Formula; Symmetry; System; Theory; Remark; Result
Ge5Te6; R-3m, No. 166; -; the Boltzmann equation for a metal (r2SCAN, scaled by Ziman's formula, with PBEsol's spin-orbit correction); -; ρph(77 K) from Ziman's formula (r2SCAN, with any SOC correction) 28.72 μΩ cm
alpha-As2Te3; C2/m; interstitial As; r2SCAN+rVV10 with HSE06 band edges; "further charges may be stable; From another starting structure this defect rearranged the whole cell, so a lower form exists, its energies are upper limits, and its levels may be wrong"; no-phonon line energy for electron trapping by the defect in charge state +2 0.39 eV
digallium pentatelluride; I4/m, No. 87; Br_Te, 8h position, fractional coordinates 0.19, 0.33, 0; r2SCAN+rVV10 with HSE06 band edges; further charges may be stable; "E_ZPL (hole capture, initial charge 0) 1.24 eV; lattice relaxation energy for hole capture by the 0 charge state 0.47 eV; average vibrational quantum for hole capture by a center of charge 0 14 meV; Huang–Rhys factor (lower bound) for hole capture in the 0 charge state 33.5; classical barrier ΔEb for non-radiative hole capture in the 0 charge state 0.31 eV; vertical emission energy for radiative hole capture by the 0 state 0.77 eV"
Li13Si4; Pbam, No. 55; -; DFT-r2SCAN; -; "3p orbital population per Si atom (occupied states) 4.0; barycentre of the filled part of the Si 3p band referenced to the Fermi energy -1.65 eV"
MnV4Se8; F-43m, No. 216; -; DFT-r2SCAN; -; "Curie point temperature 538 K; magnetic transition temperature (MFA) 1110 K; TCW 596 K; magnon energy bandwidth 494 meV; spin-wave stiffness 394 meV Å²; micromagnetic exchange constant 6.3 pJ/m"
La2AgZn3Ge4; P-4m2, No. 115; -; DFT-r2SCAN; -; "plasma energy ħω_p 4.43 eV; vF,rms 9.81 ×10⁵ m/s; ρ·λ 26.8 ×10⁻¹⁶ Ω m²; minimum plasma energy ħω_p 1.63 eV; largest intraband plasma frequency 5.30 eV; ρλ product along the best axis 19.3 ×10⁻¹⁶ Ω m²"
SrCu5Al7; Imm2, No. 44; -; DFT-r2SCAN; -; "absorptive part of the interband relative permittivity at 3 eV 18; absorptive part of the interband relative permittivity at 5 eV 6.1"
Sc2Ru2C3; C2/m, No. 12; -; DFT-r2SCAN; -; resistivity–mean free path product along the worst axis 25.0 ×10⁻¹⁶ Ω m²